Computed values

At the DFT (r2SCAN) level, trirutile ZnSb₂O₆ shows a unit cell volume of 203.8 Å³ and a number of atoms in the cell of 18.
At the SevenNet-l3i5 (machine-learned potential) level, Nb₂CGa MAX phase shows a conventional cell volume (8 atoms) of 118.1 Å³.
According to r²SCAN+rVV10, LaNb₃W₃MoS₁₄ (P6̄) has a cell volume (Z = 1) of 455.0 Å³.
At the r²SCAN+rVV10 level, C11H12F6 (P-1) shows a volume of the unit cell of 516.2 Å³ and a number of atoms in the cell of 58.
According to DFT (PBEsol), LaNiBiO (P4/nmm) has a unit cell volume (8 atoms) of 155.4 Å³.
At the DFT (r2SCAN) level, Ba₃Nb₃HO₈ (C2/m) shows a conventional cell volume (30 atoms) of 415.8 Å³ and a volume per atom of 13.86 Å³.
According to N12, AuAg₂Sn (P4/mmm) has a unit cell volume (Z = 1) of 74.32 Å³.
At the r²SCAN+SOC level, Cu3As (Pm-3m) shows a cell volume V (Z = 1) of 92.94 Å³.
At the DFT (PBEsol) level, W₂RuPt (Cmmm) shows a volume of the conventional unit cell of 118.2 Å³, a number of atoms in the cell of 8 and a volume per atom of 14.77 Å³.
According to PET-OMat-S (machine-learned potential), Nb2PtNi (P21/m) has a unit cell volume (8 atoms) of 124.7 Å³.
According to DFT (r2SCAN), Pd₅Pt₂Zn₂ (Cc) has a volume of the unit cell of 528.8 Å³, a number of formula units Z of 4 and a volume per atom of 14.69 Å³.
At the rev-vdW-DF2 level, Hf₃Ti₂Se₇Te₃ (P3m1) shows a volume of the conventional unit cell (15 atoms) of 378.0 Å³ and a volume per atom of 25.20 Å³.
At the DFT (r2SCAN) level, Al₄NPBi₂ (Pm) shows a volume of the unit cell (8 atoms) of 176.7 Å³ and a volume per atom of 22.09 Å³.
According to PET-MAD-S 1.6 (machine-learned potential), RaNiCl₆ (R3̄m) has a volume of the conventional unit cell (hexagonal axes) of 616.3 Å³, a number of atoms in the cell of 24 and a volume per atom of 25.68 Å³.
According to DFT (r2SCAN), BaPtAuSn₂ (P4/nmm) has a volume of the conventional unit cell of 251.3 Å³, a number of formula units Z of 2 and a volume per atom of 25.13 Å³.
At the SCAN level, B2 PdCu (Pm-3m) shows a unit cell volume of 26.07 Å³ and a number of formula units Z of 1.
According to rVV10, HfZrTiTeS5 (P1) has a volume of the conventional unit cell (9 atoms) of 213.9 Å³ and a volume per atom of 23.77 Å³.
At the AM05 level, HgZnSSe (P222₁) shows a conventional cell volume of 195.0 Å³, a number of atoms in the cell of 8 and a volume per atom of 24.38 Å³.
According to SevenNet-l3i5 (machine-learned potential), PtB (I4/mmm) has a cell volume V of 109.0 Å³ and a number of atoms in the cell of 8.
According to r²SCAN+rVV10, Sr₅Nb₂O₁₀ (P1) has a volume of the unit cell (Z = 2) of 504.9 Å³.
At the DFT (r2SCAN) level, La₂Y₆Mg (Pnnm) shows a volume of the unit cell of 592.9 Å³, a number of atoms in the cell of 18 and a volume per atom of 32.94 Å³.
According to DFT (PBEsol), SnSi7 (R3m) has a unit cell volume (hexagonal axes) of 517.2 Å³ and a number of formula units Z of 3.
At the DFT (r2SCAN) level, Pb2Al3O6 (C2/c) shows a unit-cell volume (44 atoms) of 598.4 Å³ and a volume per atom of 13.60 Å³.
According to hybrid DFT (HSE06), WMoO6 (R3m) has a unit cell volume (hexagonal axes) of 335.4 Å³ and a number of formula units Z of 3.